DFT results

## orthorhombic LiSc3S4 (Cmmm)
r2SCAN results
spread of the superconducting gap over the Fermi surface in r2SCAN, with any correction for spin-orbit coupling: 173 %
London penetration depth without defects in r2SCAN, with any correction for spin-orbit coupling: 54 nm
coherence length without defects in r2SCAN, with any correction for spin-orbit coupling: 1229 nm
product of λ and the phonons' mean square energy in r2SCAN, with any correction for spin-orbit coupling: 245 meV²
logarithmic mean energy of the phonons that couple in r2SCAN, with any correction for spin-orbit coupling: 21.7 meV
thermodynamic critical field at 0 K: 4 mT